Calculations on Ra2H2Te (I4/mmm) with r2SCAN+rVV10 yield a hole effective mass mh* in the (001) plane of 1.5 m_e and a mh* along c of 18 m_e.